Simulation summary

| Crystal | Case | Functional | Lattice constant a [Å] | Lattice constant c [Å] | Density [g/cm³] | Mean distance to the nearest neighbour [Å] | Shortest distance from Ni to its first shell of neighbours [Å] | Longest distance from Ni to its first shell of neighbours [Å] | experiment |
|---|---|---|---|---|---|---|---|---|---|
| niccolite (nickel arsenide) | +2% (0001) biaxial strain | PBEsol | 3.672 | 4.854 | 7.827 | 2.435 | 2.427 | 2.443 | unstrained NiAs (NiAs type, P63/mmc): a = 3.61, c = 5.03 Å; unstrained NiAs (niccolite, hexagonal, P63/mmc): density 7.77 g/cm³ |